DFT results

Task: estimate the r²SCAN result for MoAl₅ (P6₃22).
Answer: volume of the conventional unit cell 181.2 Å³, number of atoms in the cell 12 and volume per atom 15.10 Å³

Task: estimate the r²SCAN result for NaNb₃O₃ (Pm3̄m).
Answer: unit cell volume 82.11 Å³ and number of atoms in the cell 7

Q: What does r²SCAN give for BaSr4Au2O8 (I4/mmm)?
A: The volume of the conventional unit cell (Z = 2) is 468.3 Å³.

Task: estimate the r²SCAN result for Sr₂Mg₂SiGe (P4mm).
Answer: unit cell volume 155.9 Å³ and number of formula units Z 1

Q: What does PBE give for TiO₂ (titanium(IV) oxide) (Pnma)?
A: The unit cell volume (Z = 4) is 203.9 Å³.

Q: What does MACE-MPA-0 (machine-learned potential) give for LiHZnP₂O₇ (P1̄)?
A: The unit cell volume is 258.1 Å³, the number of formula units Z is 2 and the volume per atom is 10.76 Å³.

Task: estimate the PET-OMat-S (machine-learned potential) result for face-centered cubic gold.
Answer: cell volume 71.76 Å³, number of atoms in the cell 4 and volume per atom 17.94 Å³

Task: estimate the SevenNet-l3i5 (machine-learned potential) result for V (Im-3m).
Answer: unit-cell volume (2 atoms) 26.92 Å³

Q: What does r²SCAN give for SrPd₂AsSb (I4mm)?
A: The conventional cell volume is 218.5 Å³ and the number of formula units Z is 2.

Task: estimate the PBE result for FeTeS (P2₁/c).
Answer: volume of the conventional unit cell 207.6 Å³ and number of formula units Z 4

Task: estimate the r²SCAN result for Zr3N4 (Pnma).
Answer: volume of the unit cell 343.0 Å³ and number of atoms in the cell 28

Q: What does HSE06 give for BeP2 (P21/c)?
A: The unit cell volume is 387.1 Å³ and the number of atoms in the cell is 24.

Q: What does r2SCAN+SOC give for Hf₃Ru₄Al (Pmmm)?
A: The unit-cell volume (Z = 1) is 127.8 Å³ and the volume per atom is 15.97 Å³.

Q: What does PBE give for alpha-Ta2C (P-3m1)?
A: The conventional cell volume (Z = 1) is 41.98 Å³ and the volume per atom is 13.99 Å³.

Q: What does WC give for NaAgMnH₆ (F4̄3m)?
A: The cell volume is 317.5 Å³ and the number of formula units Z is 4.

Q: What does PBEsol give for Sn₂Ge₅Se₇ (C2/m)?
A: The cell volume (Z = 2) is 641.0 Å³.